First-principles data

We ran r2SCAN with HSE06 band edges on Mg on Pd's site in MgPdPt2O6 [Cmmm] (in equilibrium with the phases into which the crystal would decompose) and found that its defect formation enthalpy with the Fermi energy at midgap is 1.00 eV.

We ran r2SCAN with spin–orbit coupling on Fe₄NiPt [Pmmm] and found that its mL(Ni) with spins along the a direction is 0.043 μ_B, its mL(Pt) with spins along the a direction is 0.098 μ_B and its Ni orbital magnetic moment (spin quantization axis along c) is 0.048 μ_B.

We ran r2SCAN on Sr₅Zn₃ [P4/mmm] and found that its interband imaginary permittivity ε″ at 3 eV is 3.7 and its interband imaginary permittivity ε″ at 5 eV is 3.6.

We ran r2SCAN on LaY2Mg3Ir2Pt [Amm2] and found that its G is 34.6 GPa, its elastic modulus (E) is 92.1 GPa, its Poisson's ratio ν is 0.33, its ρ is 8.39 g/cm^3, its hydrostatic bulk modulus is 91.0 GPa and its AU is 0.39.